{"formula": "NaMnO₂ (sodium manganese dioxide)", "sg": "Cmcm", "xc": "r2SCAN+U+rVV10", "unit cell volume [Å³]": 171.4, "number of atoms in the cell": 16, "volume per atom [Å³]": 10.71}
{"formula": "Pt₂S₄Te₂Zr", "sg": "C2/m", "xc": "r2SCAN+D3(BJ)", "unit cell volume [Å³]": 414.7, "number of formula units Z": 2}
{"formula": "InGa3Al4N8", "sg": "P1", "xc": "SevenNet-l3i5+D3(BJ) (machine-learned potential)", "cell volume V [Å³]": 182.4, "number of atoms in the cell": 16}
{"formula": "BiLaO₃", "sg": "P2₁/c", "xc": "r²SCAN", "volume of the unit cell (20 atoms) [Å³]": 342.2, "volume per atom [Å³]": 17.11}
{"formula": "Ag3AuAl4", "sg": "P4/mmm", "xc": "r²SCAN", "conventional cell volume (Z = 1) [Å³]": 131.3}
{"formula": "L10 NiPt", "sg": "P4/mmm", "xc": "EAM (force field)", "conventional cell volume (Z = 1) [Å³]": 25.22}
{"formula": "NbMoWS6", "sg": "P1", "xc": "PBE+D3(BJ)", "volume of the unit cell (9 atoms) [Å³]": 157.2, "volume per atom [Å³]": 17.47}
{"formula": "SrCu2Sn2", "sg": "C2/m", "xc": "r²SCAN", "unit cell volume (10 atoms) [Å³]": 223.4}
{"formula": "ZrMo3CN3", "sg": "P3m1", "xc": "SevenNet-l3i5 (machine-learned potential)", "conventional cell volume (8 atoms) [Å³]": 86.38}
{"formula": "Mg4Zn3O7", "sg": "Imm2", "xc": "rigid-ion Morse (force field)", "unit-cell volume (Z = 2) [Å³]": 261.0, "volume per atom [Å³]": 9.322}
{"formula": "HfMnSc₂", "sg": "P4/mmm", "xc": "r²SCAN", "remark": "doubtful: it relaxed to a cell whose proportions differ from the given one's by over 8%", "volume of the unit cell [Å³]": 85.86, "number of formula units Z": 1, "volume per atom [Å³]": 21.46}
{"formula": "Ge₃Zr", "sg": "Cmcm", "xc": "r²SCAN", "cell volume V (Z = 4) [Å³]": 293.8, "volume per atom [Å³]": 18.36}
{"formula": "Cu₂In₄PSbSe₄", "sg": "C222", "xc": "BEEF-vdW", "volume of the conventional unit cell (Z = 2) [Å³]": 671.9}
{"formula": "GaMoO₃", "sg": "C2/c", "xc": "HSE", "remark": "not the ground state", "cell volume V [Å³]": 515.8, "number of formula units Z": 8}
{"formula": "NbO₈ScTaY", "sg": "P2", "xc": "r²SCAN", "cell volume [Å³]": 145.5, "number of formula units Z": 1}
{"formula": "CoMn", "sg": "P6̄m2", "xc": "r²SCAN", "unit-cell volume [Å³]": 20.20, "number of formula units Z": 1}
{"formula": "CoAg3", "sg": "R-3m", "xc": "MACE-MPA-0 (machine-learned potential)", "cell volume V (hexagonal axes) [Å³]": 196.6, "number of formula units Z": 3}
{"formula": "75R-silicon carbide", "sg": "R3m", "xc": "PET-OMAD-S (machine-learned potential)", "conventional cell volume (hexagonal axes, 150 atoms) [Å³]": 1553}
{"formula": "tetragonal Mn2B", "sg": "I4/mcm", "xc": "SCAN", "cell volume (Z = 4) [Å³]": 109.9}
{"formula": "CdF₄Ni", "sg": "Cmmm", "xc": "r2SCAN+U", "conventional cell volume (12 atoms) [Å³]": 157.7, "volume per atom [Å³]": 13.14}
{"formula": "Hf₂Mg₃Sc₆Ti", "sg": "Cmmm", "xc": "vdW-DF-C09", "cell volume [Å³]": 531.3, "number of atoms in the cell": 24, "volume per atom [Å³]": 22.14}
{"formula": "BaLaCl5", "sg": "C2/c", "xc": "HSE", "unit-cell volume (Z = 4) [Å³]": 782.3}
{"formula": "TiSi2GeO8", "sg": "P-1", "xc": "rigid-ion Morse (force field)", "unit cell volume (Z = 1) [Å³]": 109.5}
{"formula": "tetragonal KN3", "sg": "I4/mcm", "xc": "r2SCAN+rVV10", "cell volume V (Z = 4) [Å³]": 252.5}